With DFT (r2SCAN), we obtain for Zr$_{2}$Mn$_{2}$Sn (space group Cmmm) an elastic constant C$_{11}$ of 108 GPa, an elastic constant C$_{12}$ of 58.9 GPa, an elastic constant C$_{13}$ of 77.3 GPa, an elastic constant C$_{22}$ of 177 GPa, an elastic constant C$_{23}$ of 68.7 GPa and an elastic constant C$_{33}$ of 145 GPa.